Calculated properties

crystal & space group & case & method & remark & peak τ-scaled power factor σS²/τ at room temperature under the constraint abs(S) ≥ 100 μV K⁻¹ [×10¹⁰ W/(m K² s)] \\
\hline
SiTe$_2$ & P2$_1$/c & p-type carriers & r2SCAN+SOC & The undoped crystal's own electrons and holes change the coefficient by 10 μV/K or more up to 10¹⁸ per cm³ at 900 K, and the second set's often at heavier doping and lower temperature too. Those values hang on the gap, and on giving electrons and holes the same relaxation time. r2SCAN usually makes a gap too narrow. HSE06 gives these bands a gap of 1.17 eV & 3.3 \\